Simulation summary

CNbW [P3m1] | optB88-vdW | density of states within about 0.2 eV of the Fermi level: 0.370 states/eV per atom | mean Fermi velocity: 6.215 10⁵ m/s
Gd$_{2}$O$_{10}$Rb$_{5}$Sc$_{3}$ [C2/m] | r2SCAN+rVV10 | formation energy: -2.95 eV/atom
Ag$_{3}$Co$_{4}$O$_{12}$Sr [Im$\bar{3}$] | r2SCAN+U | states at the Fermi level: 0.12 per eV per atom
Bi$_{2}$InO$_{6}$Y [Pc], ε$_{biax}$ = +1.2% in the (001) plane | HSE | calculated smallest direct gap: 4.316 eV
Co$_{2}$ZnZr$_{6}$ [Immm] | r²SCAN | plasma frequency: 1.79 eV | rms Fermi velocity: 1.55 ×10⁵ m/s | resistivity times mean free path: 26.3 ×10⁻¹⁶ Ω m² | lowest plasma frequency: 1.54 eV | highest plasma frequency: 1.95 eV | resistivity times mean free path along best axis: 23.5 ×10⁻¹⁶ Ω m²
Co$_{2}$Li$_{3}$NiO$_{6}$ [C2/m] | r2SCAN+U | field gradient Vzz (Ni): -10.5 ×10²¹ V/m² | field gradient's asymmetry (Ni): 0.08 | quadrupole coupling size (Ni): 41.2 MHz | highest NQR line (Ni): 20.6 MHz | field gradient Vzz (Co): 1.96 ×10²¹ V/m² | field gradient's asymmetry (Co): 0.21
SeSn$_{2}$Te [P2$_{1}$/m], temperature: 900, carriers: electrons, doping: 19 | strained cells' stresses (r2SCAN+rVV10) | longitudinal modulus, as AMSET was given it: 51 GPa
AgF$_{6}$InNa [P4$_{2}$nm] | r2SCAN shifted to the HSE06 gap | calculated onset above band gap: 0.01 eV | onset of direct absorption at 10 per μm: 3.22 eV | direct absorption at 589 nm: 0.00 per μm | efficiency of an ideal solar cell 0.5 μm thick by direct absorption: 6.1 %
Ag$_{3}$Au$_{2}$Ca [C2/m] | r²SCAN | electrons per atom (filled shells, Ag 4d): 9.9 | band centre from the Fermi level (filled shells, Ag 4d): -4.72 eV | electrons per atom (filled shells, Au 5d): 9.8 | band centre from the Fermi level (filled shells, Au 5d): -4.48 eV
Cr2Pt3 [I4/mmm] | SevenNet-l3i5 (machine-learned potential) (remark: without LO-TO splitting) | highest zone-center phonon frequency: 297 cm-1
beta-Ga2O3 [C2/m], Be on Ga's site next to N on O's site | HSE (remark: the host may rearrange around Be_Ga–N_O(+3)) | binding energy (positive if they attract) (Be_Ga(0) + N_O(+3) → Be_Ga–N_O(+3)): 2.16 eV
SrPdAs [P63/mmc] | r²SCAN | plasma frequency: 4.66 eV | rms Fermi velocity: 5.68 ×10⁵ m/s | resistivity times mean free path: 16.5 ×10⁻¹⁶ Ω m² | lowest plasma frequency: 1.04 eV | highest plasma frequency: 5.66 eV | resistivity times mean free path along best axis: 11.7 ×10⁻¹⁶ Ω m²
Ir$_{3}$ScSi$_{7}$ [R$\bar{3}$c] | r²SCAN | field gradient Vzz (Sc): 1.35 ×10²¹ V/m² | field gradient's asymmetry (Sc): 0.00 | quadrupole coupling size (Sc): 7.16 MHz | highest NQR line (Sc): 1.53 MHz
Hf$_{2}$NRu [Immm] | r²SCAN | volume: 15.6 Å³/atom
Al$_{3}$PtRu$_{2}$ [P4/mmm] | r²SCAN | bulk modulus: 217 GPa
HfMnO$_{3}$ [R$\bar{3}$], 300 K | r2SCAN+U | median free path (heat carriers): 65 nm | median speed (heat carriers): 2.8 km/s | median lifetime (heat carriers): 18 ps
BaBr$_{4}$Co [I4$_{1}$/amd] | r2SCAN+U+rVV10 | quadrupole coupling size (Co): 17.3 MHz | highest NQR line (Co): 3.70 MHz | field gradient Vzz (Br): 18.9 ×10²¹ V/m² | field gradient's asymmetry (Br): 0.40 | quadrupole coupling size (Br): 141 MHz | highest NQR line (Br): 72.2 MHz
Ge$_{6}$La$_{2}$Mg [C2/m] | r²SCAN | mean Bader charge (La): 1.48 e | mean Bader charge (Mg): 1.57 e | mean Bader charge (Ge): -0.76 e
F$_{12}$UZr$_{2}$ [C2/m] | r2SCAN+U | net magnetic moment: 0.00 μB/atom
amorphous Si28Ge10Te62 | r2SCAN with HSE06's shift (remark: a learned potential made the glass) | refractive index at 1550 nm: 3.286
Rh$_{4}$Sc [I4/m] | r²SCAN | reflectance (450 nm): 72 % | reflectance (550 nm): 69 % | reflectance (633 nm): 71 % | reflectance (650 nm): 71 %
KP$_{3}$Zn$_{4}$ [R$\bar{3}$m] | r²SCAN | elastic constant (C11): 136 GPa | elastic constant (C12): 42.3 GPa | elastic constant (C13): 23.0 GPa | elastic constant (C33): 81.6 GPa | elastic constant (C44): 26.9 GPa | elastic constant (C14): 6.0 GPa
La$_{4}$OP$_{2}$Sb [Cmcm] | r2SCAN+rVV10 | volume: 27.8 Å³/atom
La$_{10}$Se$_{19}$ [P4$_{2}$/n] | r2SCAN+rVV10 | energy above hull: 0.0 meV/atom | cohesive energy: 5.33 eV/atom | density: 6.27 g/cm³